Simulation summary

Task: estimate the PBEsol result for Sc2O3 (R-3).
Answer: unit cell volume (hexagonal axes, 30 atoms) 364.0 Å³

Q: What does PBEsol give for Na<sub>4</sub>KI<sub>5</sub> (R-3m, no. 166)?
A: The cell volume (hexagonal axes, 30 atoms) is 1042 Å³.

Task: estimate the r2SCAN result for GaAl3N2As2 (Cmm2).
Answer: volume of the conventional unit cell (16 atoms) 253.6 Å³ and volume per atom 15.85 Å³

Task: estimate the HSE06+D3(BJ) result for As<sub>4</sub>S<sub>5</sub> (P2<sub>1</sub>/m, no. 11).
Answer: volume of the unit cell 425.4 Å³ and number of formula units Z 2